First-principles data

r2SCAN+rVV10 predicts that AgZn2GaTe4 [I-42m, tetragonal] has an energy above the hull (EAH) of 5 meV atom⁻¹, an E_coh of 2.86 eV per atom, a density ρ of 5.84 g/cc and a spin-orbit-corrected formation energy per atom of -0.404 eV per atom.
DFT-r2SCAN gives Li4Sc3PuS8 [R-3m, rhombohedral] an energy above the hull (EAH) of 21 meV atom⁻¹, an E_coh of 4.81 eV per atom, a density ρ of 3.66 g/cc and a spin-orbit-corrected formation energy per atom of -1.974 eV per atom.
DFT-r2SCAN gives Ce3AgS6 [Cmc21] an energy above the hull (EAH) of 17 meV atom⁻¹, an E_coh of 5.11 eV per atom and a density ρ of 4.98 g/cc.
DFT-r2SCAN predicts that LiTh2(PO4)3 [Cc, monoclinic] has an energy above the hull (EAH) of 0.0 meV atom⁻¹, an E_coh of 6.31 eV per atom, a density ρ of 5.29 g/cc and a spin-orbit-corrected formation energy per atom of -3.108 eV per atom. As measured, it has a density of 5.294 g/cm³ (monoclinic, X-ray diffraction).
r2SCAN+rVV10 predicts that C22H24N2O18 [P-1, triclinic] has an energy above the hull (EAH) of 124 meV atom⁻¹, an E_coh of 5.01 eV per atom and a density ρ of 1.74 g/cc.
r2SCAN+U gives Ba2PuAmO6 [Immm, orthorhombic] an energy above the hull (EAH) of 40 meV atom⁻¹ and a density ρ of 8.31 g/cc.
DFT-r2SCAN predicts that NpPO4 [P21/c, monoclinic] has an energy above the hull (EAH) of 0.0 meV atom⁻¹, an E_coh of 6.29 eV per atom, a density ρ of 7.34 g/cc and a spin-orbit-corrected formation energy per atom of -3.066 eV per atom.
DFT-r2SCAN gives K2MgNp3O12 [C2/m] an energy above the hull (EAH) of 76 meV atom⁻¹, an E_coh of 5.52 eV per atom, a density ρ of 5.30 g/cc and a spin-orbit-corrected formation energy per atom of -2.761 eV per atom.
r2SCAN+rVV10 predicts that CsNd2CuSe4 [Cmcm] (remark: 4f levels left out) has an energy above the hull (EAH) of 0.0 meV atom⁻¹ and a density ρ of 5.80 g/cc.
r2SCAN+rVV10 predicts that (H3O)UO2(HSeO3)(SeO4) [P21/c] has an energy above the hull (EAH) of 7 meV atom⁻¹, an E_coh of 4.33 eV per atom, a density ρ of 4.41 g/cc and a spin-orbit-corrected formation energy per atom of -1.441 eV per atom.
DFT-r2SCAN gives Ag2S2O7 [P-1] an energy above the hull (EAH) of 0.0 meV atom⁻¹, an E_coh of 3.95 eV per atom and a density ρ of 4.43 g/cc.
DFT-r2SCAN gives Mg2VN3 [C2/c] an energy above the hull (EAH) of 21 meV atom⁻¹, an E_coh of 4.88 eV per atom and a density ρ of 3.52 g/cc.